DFT results

rhombohedral CHf5N4 (R-3m) | DFT-PBEsol | volume of the unit cell (hexagonal axes) 346.7 Å³ | number of formula units Z 3